## Ca5GeP2 (I-4m2)
DFT-r2SCAN results
cell volume: 496.2 Å³
number of formula units Z: 2

## beta-brass (ZnCu)
PET-OMat-S (machine-learned potential) results
cell volume (Z = 1): 25.92 Å³

## Ge5P12Te5 (Pm)
r2SCAN+rVV10 results
cell volume: 1046 Å³
number of atoms in the cell: 44
volume per atom: 23.77 Å³

## ScAl14N15 (Cmc21)
DFT-r2SCAN results
cell volume: 1274 Å³
number of formula units Z: 4

## Mg4Pt3In (P4/mmm)
DFT-PBEsol results
cell volume (Z = 1): 133.3 Å³

## B2 HfRu (Pm-3m)
DFT-r2SCAN results
cell volume: 33.74 Å³
number of atoms in the cell: 2

## Hg4SSeTe2 (P3m1)
DFT-PBEsol results
cell volume: 245.5 Å³
number of formula units Z: 1
volume per atom: 30.69 Å³

## GdLuHg2 (P4/mmm)
DFT-r2SCAN results
cell volume (Z = 1): 99.24 Å³
volume per atom: 24.81 Å³

## In4Al2NSb5 (Pm)
DFT-r2SCAN results
cell volume: 352.2 Å³
number of formula units Z: 1

## Ti2SnPtS8 (P3m1)
r2SCAN+rVV10 results
cell volume (12 atoms): 243.4 Å³

## Ti2CuHg (P4mm)
DFT-r2SCAN results
cell volume: 65.76 Å³
number of atoms in the cell: 4

## Mn2CoAl3 (P4/mmm)
DFT-r2SCAN results
cell volume (Z = 1): 77.94 Å³

## TcOsAl2 (P4/nmm)
DFT-PBEsol results
cell volume (Z = 2): 109.8 Å³

## jamesonite (Pb4FeSb6S14)
r2SCAN+D4 results
cell volume: 1218 Å³
number of atoms in the cell: 50

## Nb2O5 (Pbam)
DFT-PBE results
cell volume: 248.7 Å³
number of atoms in the cell: 14

## delta′-Ti2N
DFT (LDA) results
cell volume (Z = 4): 144.8 Å³

## KTaTe3 (P63/mmc)
DFT-r2SCAN results
cell volume (10 atoms): 346.2 Å³

## magnetoplumbite-type CaAl12O19
r2SCAN+rVV10 results
cell volume (64 atoms): 581.1 Å³
volume per atom: 9.080 Å³

## Cs3Rb3VBr8 (R-3m)
r2SCAN+U+rVV10 results
cell volume (hexagonal axes): 1954 Å³
number of atoms in the cell: 45

## Mo2Co3Ni3 (Pmmm)
PET-OMat-S (machine-learned potential) results
cell volume: 93.43 Å³
number of formula units Z: 1

## TiMoW2Fe8 (P3m1)
EAM (force field) results
cell volume (Z = 1): 155.6 Å³

## KBiMgCl6 (P-31c)
r2SCAN+rVV10 results
cell volume (Z = 2): 523.6 Å³

## YLiSSe (Cmm2)
MACE-MPA-0 (machine-learned potential) results
cell volume: 367.6 Å³
number of formula units Z: 4

## Bi3GaO6 (P21/c)
DFT-PBEsol results
cell volume (Z = 2): 276.0 Å³